DFT results

compound & space group & system & functional & remark & εs & measured \\
\hline
BeB2S4 & I-4 & - & r2SCAN & - & 7.6 & - \\
HfCs2O3 & Cmcm & - & r²SCAN+rVV10 & - & 11.3 & - \\
ReBiCs2O6 & R3m & - & r2SCAN & - & 49.3 & - \\
WMoO6 & Cmm2 & - & PBEsol & doubtful & 22.9 & - \\
K4ZnP2 & R-3m & +4.5% biaxial strain in the (0001) plane & PBEsol & doubtful & 9.8 & - \\
AlCs2H5 & P4/mmm & - & r2SCAN & - & 19.5 & - \\
InScN2 & P4/mmm & - & PBE & doubtful & 76.5 & - \\
calcium fluoride hydride & F-43m & - & PBEsol & - & 8.6 & - \\
SrZn2O3 & Cmc21 & - & r2SCAN & - & 9.7 & - \\
Na2PtC2 & P-3m1 & - & r²SCAN+rVV10 & - & 12.9 & - \\
chalcopyrite zinc germanium diphosphide & I-42d & - & PBE & doubtful & 14.0 & static permittivity = 11.48 (chalcopyrite) \\
lithium metatantalate & Cmcm & - & PBEsol & - & 8.4 & LiTaO3 (R3c): static permittivity = 43 (298 K) \\
ZnMg2O3 & P-3m1 & ε_biax = +2% in the (0001) plane & r2SCAN & - & 8.4 & - \\
ZnMg5O6 & P2/m & under uniaxial strain of -3.6% in the [001] direction & PBE & - & 11.8 & - \\
Pr2SiO4CN2 & P-1 & - & r²SCAN+rVV10 & - & 11.6 & - \\
Ga2Al2PAs3 & P-4m2 & +1% biaxial strain in the (001) plane & r2SCAN & - & 11.6 & - \\
NbTaLa2O8 & P2 & - & PBEsol & - & 17.5 & - \\
niobyl arsenate & P4/nmm & in the NbPO5 lattice & PBEsol & - & 14.2 & - \\
CuLuSe2 & P2/m & - & r2SCAN & - & 15.5 & - \\
rh-diindium trioxide & - & - & PBE & doubtful & 13.8 & - \\
rock-salt calcium monosulfide & - & under 1 GPa pressure & LDA & - & 11.2 & CaS (Fm-3m) at ambient pressure: static permittivity = 9.3 \\
enargite-type copper(I) tetrathiophosphate & - & strained +6.75% in shear between [100] and [001] & PBEsol & doubtful & 11.6 & - \\
AlBe4NaP4 & I-4m2 & - & r²SCAN+rVV10 & - & 20.2 & - \\
zirconium(IV) silicate & Cmmm & - & PBEsol & - & 27.9 & ZrSiO4 (zircon, I41/amd): static permittivity = 12 (293 K) \\